At the r²SCAN+rVV10 and r²SCAN level, Ba2BiAlSe5 (space group #36) shows a C44 of 15.6 GPa, a C55 of 35.9 GPa and a C66 of 24.7 GPa.
At the r2SCAN meta-GGA level, Hf5Co4Pd (space group P4/mmm) shows a C11 of 238 GPa, a C12 of 93.9 GPa, a C13 of 118 GPa, a C33 of 229 GPa, a C44 of 71.5 GPa and a C66 of 72.9 GPa.
At the r²SCAN+rVV10 level, ZrSe5 (space group #63) shows a C44 of 1.8 GPa, a C55 of 36.3 GPa and a C66 of 6.3 GPa.
At the r2SCAN meta-GGA level, AgPdPt2O6 (space group #65) shows a C44 of 20.6 GPa, a C55 of 50.1 GPa and a C66 of 109 GPa.
At the r²SCAN+U and HSE06 level, LiFeSiO4 (space group #7) shows a C46 of -0.4 GPa.
At the r2SCAN meta-GGA level, half-Heusler ZrNiSn (space group F-43m) shows a C11 of 257 GPa, a C12 of 69.5 GPa and a C44 of 73.4 GPa.
According to r2SCAN meta-GGA, Na2PdSe2 (space group #36) has a C11 of 103 GPa, a C12 of 22.8 GPa, a C13 of 20.5 GPa, a C22 of 49.3 GPa, a C23 of 26.6 GPa and a C33 of 46.8 GPa.
According to r²SCAN+U, alpha-FeSO4 has a C44 of 47.4 GPa, a C55 of 56.3 GPa and a C66 of 36.8 GPa.
At the r2SCAN meta-GGA level, MgPtAu6 (space group #139) shows a C11 of 181 GPa, a C12 of 138 GPa, a C13 of 131 GPa, a C33 of 170 GPa, a C44 of 26.6 GPa and a C66 of 47.2 GPa.
According to r2SCAN meta-GGA, Zr2AgIn (space group #123) has a C11 of 133 GPa, a C12 of 84.5 GPa, a C13 of 94.9 GPa, a C33 of 140 GPa, a C44 of 69.0 GPa and a C66 of 38.8 GPa.
At the r2SCAN meta-GGA level, Sr3MgGa (space group Cmcm) shows a C44 of 16.2 GPa, a C55 of 12.2 GPa and a C66 of 17.7 GPa.
At the r²SCAN and HSE06 level, SrCuIrO6 (space group #5) shows a C46 of -10.5 GPa.
According to r2SCAN meta-GGA, ZrTi2Ni2Pd2As4 (space group #6) has a C46 of 1.1 GPa.
According to r²SCAN+U and HSE06, MnIn2HfO6 (space group #146) has a C15 of -0.6 GPa.
According to r2SCAN meta-GGA, Sc6PdIn5 (space group Cmmm) has a C44 of 52.8 GPa, a C55 of 55.2 GPa and a C66 of 30.0 GPa.
According to r²SCAN+U and HSE06, BiNi2InO6 (space group #146) has a C15 of -0.4 GPa.
At the r2SCAN meta-GGA level, Ag2AuV3S6 (space group #189) shows a C11 of 121 GPa, a C12 of 9.8 GPa, a C13 of 48.0 GPa, a C33 of 342 GPa and a C44 of 18.2 GPa.
According to r2SCAN meta-GGA, Cu4AlS4 (space group I-42m) has a C11 of 108 GPa, a C12 of 62.5 GPa, a C13 of 66.4 GPa, a C33 of 109 GPa, a C44 of 40.1 GPa and a C66 of 42.7 GPa.
At the r2SCAN meta-GGA level, Eu2W3O12 (space group #15) shows a C46 of 3.3 GPa.
At the r2SCAN meta-GGA level, Nb4GaSnC2 (space group #187) shows a C11 of 290 GPa, a C12 of 95.3 GPa, a C13 of 141 GPa, a C33 of 270 GPa and a C44 of 118 GPa.
According to r²SCAN+rVV10 and r²SCAN, MgSnAsP (space group #9) has a C44 of 37.9 GPa, a C55 of 37.9 GPa, a C66 of 17.9 GPa, a C15 of -0.4 GPa, a C25 of 0.2 GPa and a C35 of -0.6 GPa.
According to r2SCAN meta-GGA, Li2BaP2O7 (space group #15) has a C44 of 46.6 GPa, a C55 of 38.9 GPa, a C66 of 37.4 GPa, a C15 of -1.9 GPa, a C25 of 1.6 GPa and a C35 of 1.2 GPa.
At the r2SCAN meta-GGA level, Fe2Co (space group #65) shows a C44 of 139 GPa, a C55 of 71.9 GPa and a C66 of 134 GPa.
At the r2SCAN meta-GGA level, CuZnGa2 (space group #11) shows a C11 of 110 GPa, a C12 of 81.4 GPa, a C13 of 62.3 GPa, a C22 of 123 GPa, a C23 of 53.3 GPa and a C33 of 175 GPa.
According to r2SCAN meta-GGA, Ba2LaBiO6 (space group C2/m) has a C46 of -15.3 GPa.
At the r2SCAN meta-GGA level, Ba2Zn3GaAl4 (space group #115) shows a C11 of 104 GPa, a C12 of 17.9 GPa, a C13 of 38.7 GPa, a C33 of 86.1 GPa, a C44 of 44.7 GPa and a C66 of 33.5 GPa.
At the r2SCAN meta-GGA level, Sr2Cu3Zn (space group Fmmm) shows a C11 of 56.4 GPa, a C12 of 32.0 GPa, a C13 of 32.9 GPa, a C22 of 84.5 GPa, a C23 of 43.2 GPa and a C33 of 84.4 GPa.
According to r2SCAN meta-GGA, Zr4C2SbTe (space group #187) has a C11 of 210 GPa, a C12 of 114 GPa, a C13 of 98.7 GPa, a C33 of 255 GPa and a C44 of 112 GPa.
At the r2SCAN meta-GGA level, ZrTi4Ir (space group #12) shows a C46 of 7.4 GPa.
At the r2SCAN meta-GGA level, SrAg(SO4)2 (space group P-1) shows a C44 of 24.4 GPa, a C55 of 32.9 GPa, a C66 of 26.8 GPa, a C14 of -12.0 GPa, a C15 of 2.8 GPa and a C16 of 4.8 GPa.
At the r²SCAN+rVV10 level, C7H4O2ClF (space group #2) shows a C24 of 7.8 GPa, a C25 of -6.4 GPa, a C26 of 5.3 GPa, a C34 of 9.6 GPa, a C35 of -5.9 GPa and a C36 of -5.1 GPa.
According to r²SCAN+U, Mn5W(PO4)6 (space group #1) has a C24 of 6.0 GPa, a C25 of -3.9 GPa, a C26 of 9.6 GPa, a C34 of 4.3 GPa, a C35 of -18.5 GPa and a C36 of -0.8 GPa.